Simulation summary

crystal, symmetry, method, result
Ca₃Au₇Sn₄, "Imm2, orthorhombic", r2SCAN meta-GGA, mean atoms-in-molecules (AIM) basin volume for Ca 14.4 Å3; mean atoms-in-molecules (AIM) basin volume for Au 25.0 Å3; mean atoms-in-molecules (AIM) basin volume for Sn 24.2 Å3
Sr₂Ca₅Sn₃N₂, "Cmmm, orthorhombic", r2SCAN meta-GGA, mean atoms-in-molecules (AIM) basin volume for Sr 19.6 Å3; mean atoms-in-molecules (AIM) basin volume for Ca 15.4 Å3; mean atoms-in-molecules (AIM) basin volume for Sn 50.0 Å3; mean atoms-in-molecules (AIM) basin volume for N 20.9 Å3
YFe2O4, C2/m, r²SCAN+U, mean atoms-in-molecules (AIM) basin volume for Y 12.3 Å3; mean atoms-in-molecules (AIM) basin volume for Fe 9.8 Å3; mean atoms-in-molecules (AIM) basin volume for O 14.1 Å3
Sr3Mg4Pt4, Immm, r2SCAN meta-GGA, mean atoms-in-molecules (AIM) basin volume for Sr 18.8 Å3; mean atoms-in-molecules (AIM) basin volume for Mg 7.5 Å3; mean atoms-in-molecules (AIM) basin volume for Pt 41.1 Å3
Hf₅In₃, "P4/mmm, tetragonal", r2SCAN meta-GGA, mean atoms-in-molecules (AIM) basin volume for Hf 19.4 Å3; mean atoms-in-molecules (AIM) basin volume for In 25.4 Å3
KLi₄Ag₃Cl₁₂, "Im3̄, cubic", r2SCAN meta-GGA, mean atoms-in-molecules (AIM) basin volume for K 20.8 Å3; mean atoms-in-molecules (AIM) basin volume for Li 3.6 Å3; mean atoms-in-molecules (AIM) basin volume for Ag 18.1 Å3; mean atoms-in-molecules (AIM) basin volume for Cl 28.1 Å3
ScTa₂Ru₃, "P4/mmm, tetragonal", r2SCAN meta-GGA, mean atoms-in-molecules (AIM) basin volume for Sc 9.9 Å3; mean atoms-in-molecules (AIM) basin volume for Ta 13.4 Å3; mean atoms-in-molecules (AIM) basin volume for Ru 19.6 Å3
TcOCl₂, "C2/m, monoclinic", r²SCAN+rVV10, mean atoms-in-molecules (AIM) basin volume for Tc 11.7 Å3; mean atoms-in-molecules (AIM) basin volume for O 12.6 Å3; mean atoms-in-molecules (AIM) basin volume for Cl 25.0 Å3